ScTiCoRu in F-43m, No. 216, 99Ru Mössbauer spectroscopy / r²SCAN / isomer shift (IS) at the Ru site relative to Ru metal 0.14 mm/s / e²qQ for Ru -0.08 mm/s / EFG tensor eigenvalue V_zz for Ru -1.02 ×10²¹ V/m² / Ru-site field-gradient asymmetry parameter 0.00
HfRuZn11 in C2/m, 99Ru Mössbauer spectrum / r²SCAN / isomer shift (IS) at the Ru site relative to Ru metal -0.43 mm/s / e²qQ for Ru 0.23 mm/s / EFG tensor eigenvalue V_zz for Ru 2.95 ×10²¹ V/m² / Ru-site field-gradient asymmetry parameter 0.32
Y3RuAl3Si2 in P-62m, No. 189, 99Ru Mössbauer spectroscopy / r²SCAN / isomer shift (IS) at the Ru site relative to Ru metal -0.23 mm/s / e²qQ for Ru 0.07 mm/s / EFG tensor eigenvalue V_zz for Ru 0.96 ×10²¹ V/m² / Ru-site field-gradient asymmetry parameter 0.00
KRu2O6 in P-31m, No. 162, 99Ru Mössbauer spectroscopy / r²SCAN / isomer shift (IS) at the Ru site relative to Ru metal 0.17 mm/s / e²qQ for Ru -0.12 mm/s / EFG tensor eigenvalue V_zz for Ru -1.58 ×10²¹ V/m² / Ru-site field-gradient asymmetry parameter 0.33
Sr6NiRu2O12 in C2/m, No. 12, 99Ru Mössbauer spectroscopy / r²SCAN / isomer shift (IS) at the Ru site relative to Ru metal 0.05 mm/s / e²qQ for Ru 0.06 mm/s / EFG tensor eigenvalue V_zz for Ru 0.81 ×10²¹ V/m² / Ru-site field-gradient asymmetry parameter 0.89
LaRuIn in C2/m, No. 12, 99Ru Mössbauer spectroscopy / r²SCAN / isomer shift (IS) at the Ru site relative to Ru metal -0.02 mm/s / e²qQ for Ru 0.84 mm/s / EFG tensor eigenvalue V_zz for Ru 10.8 ×10²¹ V/m² / Ru-site field-gradient asymmetry parameter 0.18